DFT results

| Crystal | Symmetry | Case | Functional | Remark | Result |
|---|---|---|---|---|---|
| trigonal AlCo2Si2 | P-3m1, No. 164 | -1% biaxial strain in the (0001) plane | PBEsol+DMFT | - | Sommerfeld coefficient γ 3.785 mJ/(mol K²) |
| monoclinic La2Nb2O7 | C2/m, No. 12 | on the lattice of La2Ti2O7 | PBEsol+DMFT | - | Sommerfeld coefficient γ 8.73 mJ/(mol K²) |
| BiPtTe | P213 | - | r2SCAN+rVV10, harmonic | - | maximum phonon wavenumber at the r2SCAN level 153 cm-1; vibrational contribution to the entropy at 298 K using the r²SCAN functional 133.2 J/(mol K); phonon ω_min (r2SCAN, negative if imaginary, else 0) 0 cm-1; square root of the one-axis MSD of tellurium atoms at 0 K calculated with the r²SCAN functional 0.0361 Å; mean vibration frequency of tellurium atoms with the r²SCAN meta-GGA 120 cm-1; mean force constant of Te (r2SCAN) 118 N/m |
| tetragonal AlNiSi2Sr | I-4m2, No. 119 | - | r2SCAN | - | energy above the convex hull 64 meV per atom; cohesive energy 4.35 eV atom⁻¹; density of states at the Fermi energy 0.28 per eV per atom; γ_bare 3.25 mJ/(mol K²); ρ 4.33 g/cm³ |
| cubic Ag2F7Ni2 | Fd-3m, No. 227 | - | r2SCAN+U | - | energy above the convex hull 1 meV per atom; density of states at the Fermi energy 0.30 per eV per atom; γ_bare 7.8 mJ/(mol K²); ρ 5.66 g/cm³ |
| BaY2S4 | Cmcm | - | r2SCAN+rVV10 | - | heat capacity at constant volume (50 K) 45.5 J/(mol K); heat capacity at constant volume (100 K) 102.9 J/(mol K); heat capacity at constant volume (200 K) 149.1 J/(mol K); heat capacity at constant volume (298 K) 162.4 J/(mol K); heat capacity at constant volume (600 K) 171.5 J/(mol K); heat capacity at constant volume (1000 K) 173.6 J/(mol K) |
| Mg8SnGe3 | Pm-3m | - | PBEsol | - | linear CTE α_avg (300 K) 15.53 ppm/K; macroscopic Grüneisen parameter at 300 K 1.378; molar heat capacity at constant pressure and 300 K 284.3 J/(mol K); standard entropy at 298.15 K 371.8 J/(mol K) |
| rhombohedral CaCoGa4Ni2 | R-3m, No. 166 | - | r2SCAN | - | energy above the convex hull 61 meV per atom; cohesive energy 3.81 eV atom⁻¹; density of states at the Fermi energy 0.36 per eV per atom; γ_bare 6.72 mJ/(mol K²); ρ 6.58 g/cm³ |
| tetragonal O6Pb2RuTa | P4/mmm, No. 123 | at 15 GPa | PBEsol+DMFT | - | Sommerfeld coefficient γ 20.85 mJ/(mol K²) |
| tetragonal rhenium nitride tetrachloride (ReNCl4) | I4, No. 79 | - | r2SCAN+rVV10 | - | heat capacity at constant volume (50 K) 42.6 J/(mol K); heat capacity at constant volume (100 K) 78.0 J/(mol K); heat capacity at constant volume (200 K) 114.6 J/(mol K); heat capacity at constant volume (298 K) 128.4 J/(mol K); heat capacity at constant volume (600 K) 142.2 J/(mol K); heat capacity at constant volume (1000 K) 147.0 J/(mol K) |
| trigonal Au2PdTe6 | P-31m, No. 162 | - | r2SCAN+rVV10 | - | energy above the convex hull 7 meV per atom; cohesive energy 3.17 eV atom⁻¹; density of states at the Fermi energy 0.51 per eV per atom; γ_bare 10.89 mJ/(mol K²); ρ 9.22 g/cm³; formation enthalpy with spin-orbit coupling -0.154 eV atom⁻¹ |
| MgNiSi2 | P21/m | - | r2SCAN | - | energy above the convex hull 35 meV per atom; cohesive energy 4.23 eV atom⁻¹; density of states at the Fermi energy 0.28 per eV per atom; γ_bare 2.64 mJ/(mol K²); ρ 3.92 g/cm³ |
| Hf2CrSi2 | P4/mbm | - | PBEsol+DMFT | - | Sommerfeld coefficient γ 7.430 mJ/(mol K²) |
| tetragonal Ni9Si2Zn | P4/mmm, No. 123 | - | r2SCAN | - | energy above the convex hull 9 meV per atom; cohesive energy 4.72 eV atom⁻¹; density of states at the Fermi energy 0.60 per eV per atom; γ_bare 17.0 mJ/(mol K²); ρ 8.47 g/cm³ |
| Cu3VTe3S | R3m | - | r2SCAN | - | heat capacity at constant volume (50 K) 66.4 J/(mol K); heat capacity at constant volume (100 K) 128.0 J/(mol K); heat capacity at constant volume (200 K) 172.8 J/(mol K); heat capacity at constant volume (298 K) 186.4 J/(mol K); heat capacity at constant volume (600 K) 196.0 J/(mol K); heat capacity at constant volume (1000 K) 198.4 J/(mol K) |
| tetragonal AsCuMg | P4/nmm, No. 129 | - | r2SCAN | - | heat capacity at constant volume (50 K) 23.7 J/(mol K); heat capacity at constant volume (100 K) 49.8 J/(mol K); heat capacity at constant volume (200 K) 66.6 J/(mol K); heat capacity at constant volume (298 K) 70.8 J/(mol K); heat capacity at constant volume (600 K) 73.8 J/(mol K); heat capacity at constant volume (1000 K) 74.4 J/(mol K) |
| BaSrIrSi | R3m | - | r2SCAN+rVV10 | - | energy above the convex hull 55 meV per atom; cohesive energy 4.70 eV atom⁻¹; density of states at the Fermi energy 0.89 per eV per atom; γ_bare 8.40 mJ/(mol K²); ρ 5.64 g/cm³; formation enthalpy with spin-orbit coupling -0.549 eV atom⁻¹ |
| rhombohedral PbS8Sn4 | R-3m, No. 166 | - | r2SCAN+rVV10 | - | energy above the convex hull 83 meV per atom; cohesive energy 3.67 eV atom⁻¹; density of states at the Fermi energy 0.31 per eV per atom; γ_bare 9.6 mJ/(mol K²); ρ 4.51 g/cm³; formation enthalpy with spin-orbit coupling -0.447 eV atom⁻¹ |
| orthorhombic La2NiZn | Amm2, No. 38 | - | PBEsol+DMFT | - | Sommerfeld coefficient γ 9.640 mJ/(mol K²) |
| amorphous Hf–Al–Zr–O–N (26.4 at.% Hf, 7.1 at.% Al, 3.7 at.% Zr, 46.4 at.% O and 16.3 at.% N) | - | - | r2SCAN+rVV10 | a learned potential made the glass | vibrational entropy (300 K) 2.31 k_B per atom; ZPVE 71.6 meV per atom |
| tetragonal Au3Ge4La2Pd | P4mm, No. 99 | - | r2SCAN | - | energy above the convex hull 0.0 meV per atom; cohesive energy 4.50 eV atom⁻¹; density of states at the Fermi energy 0.39 per eV per atom; γ_bare 9.1 mJ/(mol K²); ρ 10.2 g/cm³; formation enthalpy with spin-orbit coupling -0.735 eV atom⁻¹ |
| triclinic Ba3Bi2O9Ru | P-1, No. 2 | - | r2SCAN | - | lattice vibrational entropy at 50 K 56 J/(mol K); lattice vibrational entropy at 100 K 153 J/(mol K); lattice vibrational entropy at 200 K 320 J/(mol K); lattice vibrational entropy at 298 K 441 J/(mol K); lattice vibrational entropy at 600 K 684 J/(mol K); lattice vibrational entropy at 1000 K 870 J/(mol K) |
| monoclinic AlPdTe4 | C2/m, No. 12 | -1.6% biaxial strain in the (001) plane | PBEsol+DMFT | - | Sommerfeld coefficient γ 5.934 mJ/(mol K²) |
| rhombohedral Ge2Os5Ti3 | R-3m, No. 166 | - | PET-MAD, by thermodynamic integration | - | melting temperature from a universal interatomic potential 2018 K; ΔH_fus (uMLIP) 441 kJ/mol; ΔV_fus/V from a universal MLIP 10.8 % |